Nb₃MoSeS₇ in R3m, #160
functional: r²SCAN+rVV10
intraband plasma frequency: 1.55 eV
RMS Fermi velocity: 1.84 ×10⁵ m/s
ρ_0 × λ: 48.7 ×10⁻¹⁶ Ω m²
minimum plasma frequency: 0.48 eV
highest plasma frequency ω_p in any direction: 1.87 eV
resistivity–mean free path product along the best axis: 33.4 ×10⁻¹⁶ Ω m²

Pd₈Ag₂Al in C2/m, #12
functional: r²SCAN
intraband plasma frequency: 4.10 eV
RMS Fermi velocity: 3.50 ×10⁵ m/s
ρ_0 × λ: 13.6 ×10⁻¹⁶ Ω m²
minimum plasma frequency: 3.54 eV
highest plasma frequency ω_p in any direction: 4.55 eV
resistivity–mean free path product along the best axis: 11.9 ×10⁻¹⁶ Ω m²

Pd₃AuGa₂ in Ibam, #72
functional: r²SCAN
intraband plasma frequency: 5.22 eV
RMS Fermi velocity: 8.12 ×10⁵ m/s
ρ_0 × λ: 15.2 ×10⁻¹⁶ Ω m²
minimum plasma frequency: 5.11 eV
highest plasma frequency ω_p in any direction: 5.29 eV
resistivity–mean free path product along the best axis: 15.0 ×10⁻¹⁶ Ω m²

Ca₂TaIr₃ in P6₃/mmc, #194
functional: r²SCAN
intraband plasma frequency: 3.97 eV
RMS Fermi velocity: 4.83 ×10⁵ m/s
ρ_0 × λ: 17.0 ×10⁻¹⁶ Ω m²
minimum plasma frequency: 3.55 eV
highest plasma frequency ω_p in any direction: 4.71 eV
resistivity–mean free path product along the best axis: 12.7 ×10⁻¹⁶ Ω m²

HfZrAs in Pnma, #62
functional: r²SCAN
intraband plasma frequency: 2.91 eV
RMS Fermi velocity: 3.05 ×10⁵ m/s
ρ_0 × λ: 19.0 ×10⁻¹⁶ Ω m²
minimum plasma frequency: 2.28 eV
highest plasma frequency ω_p in any direction: 3.59 eV
resistivity–mean free path product along the best axis: 12.6 ×10⁻¹⁶ Ω m²

NbNiPd in Pmmn, #59
functional: r²SCAN
intraband plasma frequency: 5.26 eV
RMS Fermi velocity: 4.96 ×10⁵ m/s
ρ_0 × λ: 9.33 ×10⁻¹⁶ Ω m²
minimum plasma frequency: 3.47 eV
highest plasma frequency ω_p in any direction: 6.28 eV
resistivity–mean free path product along the best axis: 6.46 ×10⁻¹⁶ Ω m²

ZrPtSi3 in P2/m
functional: r²SCAN
intraband plasma frequency: 3.20 eV
RMS Fermi velocity: 5.08 ×10⁵ m/s
ρ_0 × λ: 26.9 ×10⁻¹⁶ Ω m²
minimum plasma frequency: 2.28 eV
highest plasma frequency ω_p in any direction: 3.69 eV
resistivity–mean free path product along the best axis: 20.6 ×10⁻¹⁶ Ω m²

V₂Ru₃Pt in I4₁/amd, #141
functional: r²SCAN
intraband plasma frequency: 4.09 eV
RMS Fermi velocity: 2.78 ×10⁵ m/s
ρ_0 × λ: 9.40 ×10⁻¹⁶ Ω m²
minimum plasma frequency: 3.61 eV
highest plasma frequency ω_p in any direction: 4.31 eV
resistivity–mean free path product along the best axis: 8.31 ×10⁻¹⁶ Ω m²

Ta5Nb2Co6 in R-3m
functional: r²SCAN
intraband plasma frequency: 1.88 eV
RMS Fermi velocity: 1.40 ×10⁵ m/s
ρ_0 × λ: 21.3 ×10⁻¹⁶ Ω m²
minimum plasma frequency: 1.85 eV
highest plasma frequency ω_p in any direction: 1.93 eV
resistivity–mean free path product along the best axis: 20.4 ×10⁻¹⁶ Ω m²

Ca3Ir6P5 in Pmmn
functional: r²SCAN
intraband plasma frequency: 2.34 eV
RMS Fermi velocity: 3.20 ×10⁵ m/s
ρ_0 × λ: 32.4 ×10⁻¹⁶ Ω m²
minimum plasma frequency: 1.48 eV
highest plasma frequency ω_p in any direction: 3.02 eV
resistivity–mean free path product along the best axis: 19.5 ×10⁻¹⁶ Ω m²

K₄ThPu₃S₈ in R3̄m, #166
functional: r²SCAN+rVV10
intraband plasma frequency: 0.36 eV
RMS Fermi velocity: 0.43 ×10⁵ m/s
ρ_0 × λ: 199 ×10⁻¹⁶ Ω m²
minimum plasma frequency: 0.21 eV
highest plasma frequency ω_p in any direction: 0.42 eV
resistivity–mean free path product along the best axis: 148 ×10⁻¹⁶ Ω m²

La₈RhIrPt₂ in P2/m, #10
functional: r²SCAN
intraband plasma frequency: 2.53 eV
RMS Fermi velocity: 3.32 ×10⁵ m/s
ρ_0 × λ: 27.5 ×10⁻¹⁶ Ω m²
minimum plasma frequency: 2.05 eV
highest plasma frequency ω_p in any direction: 3.12 eV
resistivity–mean free path product along the best axis: 18.5 ×10⁻¹⁶ Ω m²

BaPd3In5 in Cmcm
functional: r²SCAN
intraband plasma frequency: 3.84 eV
RMS Fermi velocity: 5.57 ×10⁵ m/s
ρ_0 × λ: 20.1 ×10⁻¹⁶ Ω m²
minimum plasma frequency: 2.96 eV
highest plasma frequency ω_p in any direction: 4.80 eV
resistivity–mean free path product along the best axis: 13.5 ×10⁻¹⁶ Ω m²

CsCuPaS₄ in P2₁/m, #11
functional: r²SCAN+rVV10
intraband plasma frequency: 2.44 eV
RMS Fermi velocity: 6.91 ×10⁵ m/s
ρ_0 × λ: 57.3 ×10⁻¹⁶ Ω m²
minimum plasma frequency: 0.07 eV
highest plasma frequency ω_p in any direction: 4.22 eV
resistivity–mean free path product along the best axis: 19.1 ×10⁻¹⁶ Ω m²

Hf₂OsH₂ in I4/mmm, #139
functional: r²SCAN
intraband plasma frequency: 2.68 eV
RMS Fermi velocity: 5.31 ×10⁵ m/s
ρ_0 × λ: 37.1 ×10⁻¹⁶ Ω m²
minimum plasma frequency: 2.66 eV
highest plasma frequency ω_p in any direction: 2.74 eV
resistivity–mean free path product along the best axis: 35.3 ×10⁻¹⁶ Ω m²

CaMgAl in Imma, #74
functional: r²SCAN
intraband plasma frequency: 5.17 eV
RMS Fermi velocity: 6.78 ×10⁵ m/s
ρ_0 × λ: 13.3 ×10⁻¹⁶ Ω m²
minimum plasma frequency: 4.52 eV
highest plasma frequency ω_p in any direction: 6.13 eV
resistivity–mean free path product along the best axis: 10.1 ×10⁻¹⁶ Ω m²

Sc5ZrIr6 in Immm
functional: r²SCAN
intraband plasma frequency: 5.01 eV
RMS Fermi velocity: 5.67 ×10⁵ m/s
ρ_0 × λ: 12.3 ×10⁻¹⁶ Ω m²
minimum plasma frequency: 2.87 eV
highest plasma frequency ω_p in any direction: 5.85 eV
resistivity–mean free path product along the best axis: 9.03 ×10⁻¹⁶ Ω m²

Ir₂Al₂Si in P3̄m1, #164
functional: r²SCAN
intraband plasma frequency: 5.86 eV
RMS Fermi velocity: 7.59 ×10⁵ m/s
ρ_0 × λ: 11.3 ×10⁻¹⁶ Ω m²
minimum plasma frequency: 4.43 eV
highest plasma frequency ω_p in any direction: 6.46 eV
resistivity–mean free path product along the best axis: 9.39 ×10⁻¹⁶ Ω m²

La4CoPd in C2/c
functional: r²SCAN
intraband plasma frequency: 1.92 eV
RMS Fermi velocity: 2.18 ×10⁵ m/s
ρ_0 × λ: 31.6 ×10⁻¹⁶ Ω m²
minimum plasma frequency: 1.70 eV
highest plasma frequency ω_p in any direction: 2.06 eV
resistivity–mean free path product along the best axis: 27.5 ×10⁻¹⁶ Ω m²

Ca2RhPtZn in Imm2
functional: r²SCAN
intraband plasma frequency: 4.46 eV
RMS Fermi velocity: 6.70 ×10⁵ m/s
ρ_0 × λ: 17.3 ×10⁻¹⁶ Ω m²
minimum plasma frequency: 3.62 eV
highest plasma frequency ω_p in any direction: 4.95 eV
resistivity–mean free path product along the best axis: 14.7 ×10⁻¹⁶ Ω m²

ScMg2Ni in I4/mmm
functional: r²SCAN
intraband plasma frequency: 4.79 eV
RMS Fermi velocity: 5.17 ×10⁵ m/s
ρ_0 × λ: 11.5 ×10⁻¹⁶ Ω m²
minimum plasma frequency: 4.20 eV
highest plasma frequency ω_p in any direction: 5.06 eV
resistivity–mean free path product along the best axis: 10.7 ×10⁻¹⁶ Ω m²

MgPdGa₃ in P2₁/c, #14
functional: r²SCAN
intraband plasma frequency: 4.54 eV
RMS Fermi velocity: 6.57 ×10⁵ m/s
ρ_0 × λ: 16.8 ×10⁻¹⁶ Ω m²
minimum plasma frequency: 3.52 eV
highest plasma frequency ω_p in any direction: 5.18 eV
resistivity–mean free path product along the best axis: 13.3 ×10⁻¹⁶ Ω m²

ZrNbMn in I4mm, #107
functional: r²SCAN
intraband plasma frequency: 3.55 eV
RMS Fermi velocity: 4.06 ×10⁵ m/s
ρ_0 × λ: 17.1 ×10⁻¹⁶ Ω m²
minimum plasma frequency: 2.68 eV
highest plasma frequency ω_p in any direction: 3.92 eV
resistivity–mean free path product along the best axis: 14.3 ×10⁻¹⁶ Ω m²

Tl₃Cr₂USe₆ in C2/m, #12
functional: r²SCAN+rVV10
intraband plasma frequency: 1.18 eV
RMS Fermi velocity: 2.02 ×10⁵ m/s
ρ_0 × λ: 78.9 ×10⁻¹⁶ Ω m²
minimum plasma frequency: 1.10 eV
highest plasma frequency ω_p in any direction: 1.27 eV
resistivity–mean free path product along the best axis: 71.0 ×10⁻¹⁶ Ω m²